When BaSrCa2Sn2 (Pmn21) is calculated with WC (remark: doubtful: it includes the strain energy of another functional's geometry), the ΔH_mix relative to BaCaSn (Pnma) and SrCaSn (Pnma) is 2.592 meV per atom.